Simulation summary

At the HSE06 level, Cd$_{2}$Si$_{2}$P$_{3}$Sb (C2, No. 5) shows a cell volume V of 371.6 Å³ and a number of formula units Z of 2.
At the PBEsol level, ordered Cd$_{0.25}$Mg$_{0.75}$Te (Pmm2, No. 25) shows a unit cell volume of 269.0 Å³ and a number of atoms in the cell of 8.